K3ScPu2S6 [C2/m] was studied in r2SCAN+rVV10, where its conventional cell volume equals 610.6 Å³, its number of formula units Z equals 2 and its volume per atom equals 25.44 Å³.
Hf2Al2C3 [C2/m] was studied in MACE-MPA-0 (machine-learned potential), where its conventional cell volume (Z = 2) equals 178.5 Å³.
Within r2SCAN+U, monoclinic Fe₂V₄O₁₃ [P2₁/c] is found to have a conventional cell volume (76 atoms) of 1123 Å³.
monoclinic Sr₃Ag₂Zn [P2/m] was studied in DFT-PBEsol, where its conventional cell volume equals 169.2 Å³ and its number of atoms in the cell equals 6.
Within DFT-r2SCAN, Y4Ir3Cu [P4/mmm] is found to have a conventional cell volume of 161.7 Å³, a number of formula units Z of 1 and a volume per atom of 20.22 Å³.
La2Hf2O5Se2 [I4/mmm] was studied in MACE-MPA-0+D3(BJ) (machine-learned potential), where its conventional cell volume equals 405.9 Å³ and its number of atoms in the cell equals 22.
Within HSE06+D3, rhombohedral CdGa₄Sb₄S [R3m] is found to have a conventional cell volume (hexagonal axes) of 812.7 Å³ and a number of atoms in the cell of 30.
Within DFT-r2SCAN, orthorhombic CrAsO₄ [Cmcm] (remark: not the ground state) is found to have a conventional cell volume of 267.5 Å³ and a number of atoms in the cell of 24.
Li2HgBr4 [Fd-3m] was studied in r2SCAN+rVV10, where its conventional cell volume equals 1435 Å³ and its number of formula units Z equals 8.
rhombohedral RbMoCl₆ [R-3m] was studied in DFT-r2SCAN, where its conventional cell volume (hexagonal axes, 24 atoms) equals 675.6 Å³.
CdGe2O5 [P-1] was studied in DFT-r2SCAN, where its conventional cell volume equals 179.8 Å³ and its number of atoms in the cell equals 16.
Within DFT-r2SCAN, trigonal Ba₆Pd₂Ag [P-31m] is found to have a conventional cell volume (9 atoms) of 424.3 Å³.
Within DFT-r2SCAN, orthorhombic CeNiSn₂ [Cmcm] is found to have a conventional cell volume (Z = 4) of 369.8 Å³ and a volume per atom of 23.11 Å³.
cubic YPt [Pm-3m] was studied in DFT-r2SCAN, where its conventional cell volume equals 42.22 Å³ and its number of formula units Z equals 1.
monoclinic Cd₂P₂O₇ [C2/m] was studied in DFT-r2SCAN, where its conventional cell volume equals 274.6 Å³ and its number of atoms in the cell equals 22.
Within DFT-r2SCAN, cubic Al₈BiAs₇ [F-43m] is found to have a conventional cell volume of 1531 Å³ and a number of atoms in the cell of 64.
orthorhombic Co₇Cu [Imm2] was studied in DFT-PBEsol, where its conventional cell volume equals 167.8 Å³ and its number of formula units Z equals 2.
Within DFT-PBEsol, CdMg2CoO4 [Pm] is found to have a conventional cell volume (8 atoms) of 102.2 Å³.
cubic Ti [Fm-3m] was studied in DFT-PBEsol, where its conventional cell volume equals 66.37 Å³ and its number of atoms in the cell equals 4.
tetragonal NaCdSb [P4/nmm] was studied in DFT-PBEsol, where its conventional cell volume (Z = 2) equals 161.0 Å³ and its volume per atom equals 26.83 Å³.
triclinic VSiF₇ [P1] was studied in r2SCAN+U+rVV10, where its conventional cell volume (72 atoms) equals 968.4 Å³.
Within SevenNet-0 (machine-learned potential), hexagonal Mn₅Ta [P-62m] is found to have a conventional cell volume of 72.94 Å³ and a number of atoms in the cell of 6.
Within PET-OMat (a learned potential that was trained on PBE), at its own relaxed structure and not DFT's, C40 TaSi₂ is found to have a conventional cell volume (Z = 3) of 132.3 Å³.
orthorhombic InGe₂Te₃ [Immm] was studied in DFT-PBEsol, where its conventional cell volume equals 322.8 Å³ and its number of formula units Z equals 2.
Within PET-MAD-S 1.6 (machine-learned potential), tetragonal W₂Al₃ [I4/mmm] is found to have a conventional cell volume (10 atoms) of 152.2 Å³.
CaNb2O4 [Cmm2] was studied in DFT-PBEsol, where its conventional cell volume equals 346.1 Å³ and its number of atoms in the cell equals 28.
tetragonal LiZnInP₂ [P-4m2] was studied in DFT-HSE06, where its conventional cell volume equals 98.25 Å³ and its number of atoms in the cell equals 5.
ZrIrIn [P-62m] was studied in r2SCAN+rVV10, where its conventional cell volume equals 168.1 Å³ and its number of formula units Z equals 3.
monoclinic Li₂ThGeSe₂S₂ [P2/m] was studied in DFT-r2SCAN, where its conventional cell volume (8 atoms) equals 179.7 Å³ and its volume per atom equals 22.47 Å³.
tetragonal Ba₂Ag₂ZnO₂S₂ [I4/mmm] was studied in DFT-r2SCAN, where its conventional cell volume (Z = 2) equals 341.6 Å³ and its volume per atom equals 18.98 Å³.
rhombohedral RbMnCl₄ [R-3] was studied in DFT-PBE, where its conventional cell volume (hexagonal axes, Z = 9) equals 1609 Å³ and its volume per atom equals 29.80 Å³.
monoclinic Ca₂CoSn₂ [C2/m] was studied in DFT-r2SCAN, where its conventional cell volume (Z = 4) equals 508.2 Å³ and its volume per atom equals 25.41 Å³.